First-principles data

DFT-r2SCAN predicts that Pb3TeO6 (C2/m) has a density of 8.96 g/cm³, an energy above competing phases of 39 meV/atom and a cohesive energy of 4.00 eV/atom. DFT-r2SCAN predicts that PuFeC2 (Amm2) has a density of 10.68 g/cm³, a cohesive energy of 5.91 eV/atom and a states at Fermi level of 0.539 per eV per atom. r2SCAN+rVV10 predicts that RbCdSb (P4/nmm) has a density of 5.27 g/cm³, an energy above competing phases of -102 meV/atom and a cohesive energy of 2.16 eV/atom. DFT-r2SCAN gives ZnSeO3 (Pnma) a density of 5.57 g/cm³, an energy above competing phases of 44 meV/atom and a cohesive energy of 3.65 eV/atom. Experimentally, ZnSeO3 (orthorhombic) has a density of 4.75 g/cm³ (calculated from X-ray cell). r2SCAN+D4 predicts that orthorhombic bismuth tribromide (Pnma, #62) has a density of 5.75 g/cm³ and an energy above competing phases of 45 meV/atom. When BiBr3 (P21/c) is measured, the density is 5.594 g/cm³. PBE+D3 predicts that monoclinic H₂OI₃Cl (P2₁, #4) has a density of 3.84 g/cm³. DFT-r2SCAN gives LaPdZn4Ga2 (P4/mmm) a density of 7.21 g/cm³, a cohesive energy of 2.89 eV/atom and a states at Fermi level of 0.40 per eV per atom. DFT-r2SCAN gives cubic BaMgTa₂O₆ (Fm3̄m, #225) a density of 7.83 g/cm³, an energy above competing phases of 344 meV/atom, a cohesive energy of 6.43 eV/atom and a states at Fermi level of 0.27 per eV per atom. DFT-r2SCAN predicts that tetragonal Fe₃Co₄Al (I4₁/amd, #141) has a density of 7.80 g/cm³, an energy above competing phases of -1 meV/atom, a cohesive energy of 4.87 eV/atom and a states at Fermi level of 0.16 per eV per atom. DFT-PBEsol gives cubic V₁₄GaBi (F23, #196) a density of 7.49 g/cm³ and a states at Fermi level of 1.36 per eV per atom. DFT-r2SCAN gives Ruddlesden-Popper SrGd₂Al₂O₇ a density of 6.96 g/cm³, an energy above competing phases of -20 meV/atom and a cohesive energy of 6.59 eV/atom. DFT-r2SCAN predicts that orthorhombic BaMnO₂ (Ima2, #46) has a density of 5.45 g/cm³, an energy above competing phases of 172 meV/atom and a cohesive energy of 4.99 eV/atom.